DFT results

Task: estimate the PBEsol+SOC result for AuHf₂ [I4/mmm, tetragonal].
Answer: highest phonon energy 21 meV

Q: What does DFT-r2SCAN give for Nb₃AsTe₃ [P6₃/m, hexagonal]?
A: The highest phonon energy is 32 meV.

Task: estimate the PBEsol+SOC result for L12 SnNi₃ [Pm3̄m, cubic].
Answer: highest phonon energy 34 meV

Task: estimate the PBEsol on HSE06 bands+SOC result for electrons in the conduction band of CuAu-I AlGaAs₂.
Answer: highest phonon energy 48 meV

Q: What does DFT-r2SCAN give for Pt₂Ba [Fd3̄m, cubic]?
A: The highest phonon energy is 20 meV.

Task: estimate the DFT-r2SCAN result for Pd₇ScSr₂P₃ [I4̄m2, tetragonal].
Answer: highest phonon energy 41 meV

Q: What does DFT-r2SCAN give for Ga₂V₃TiC₂ [P3m1, trigonal]?
A: The highest phonon energy is 89 meV.

Q: What does DFT-r2SCAN give for YbMg2 [P63/mmc]?
A: The highest phonon energy is 38 meV.